formula, space group, functional, remark, net moment per formula unit [μB]
orthorhombic Ag2HgSI2, Cmc21, rev-vdW-DF2, -, 0.00
tetragonal Rb8In27Sb19, P-4, r2SCAN+rVV10, -, 0.00
rhombohedral Bi2MnFeO6, R3, SCAN, another spin order may be lower, 7.59
Ru2CoNi2, C2/m, PBEsol, another spin order may be lower, 2.72
tetragonal FeZn2Ga, I4/mmm, r2SCAN, -, 0.00
orthorhombic YNi2Ga, Pnma, r2SCAN+rVV10, -, 0.00
trigonal Ge2VSbTe5, P3m1, r2SCAN, another spin order may be lower, 2.14
trigonal TiW2NbCo8, P3m1, r2SCAN, another spin order may be lower, 14.12
rhombohedral Fe4Pd, R-3m, r2SCAN, -, 11.95
monoclinic CuScW2O8, P2/c, r2SCAN, -, 0.00
rhombohedral La2FeSnO6, R-3, HSE06, not the ground state, 4.0
monoclinic Ti2MoTe6, C2/m, rVV10, other calculations of this phase find no net moment, 0.97
rhombohedral BaNi4O8, R-3m, r2SCAN-L, other calculations of this phase find no net moment, 1.99
tetragonal rutile vanadium dioxide, -, PBEsol, -, 0.99
hexagonal Na3PtAu2In3, P-62m, PBE, -, 0.00
monoclinic YVOSe2, C2/m, HISS, -, 2.0
tetragonal LaPt3As, P4/nmm, r2SCAN+rVV10, -, 0.00
LaIn2, P6/mmm, r2SCAN, -, 0.00
tetragonal Zr4FeCu3, P4/mmm, optB88-vdW, -, 0.00
monoclinic K3Cr2VO6, C2/m, r2SCAN, the magnetic order is undecided, 4.00
triclinic Mg6Sn7O20, P-1, r2SCAN, -, 0.00
orthorhombic Ti3Ag2Ge3, Cmcm, r2SCAN, the magnetic order is undecided, 0.05
monoclinic LuMoO4, C2/c, r2SCAN, other calculations of this phase find no net moment, 1.00
Sc2Al, P63/mmc, PBE0, -, 0.38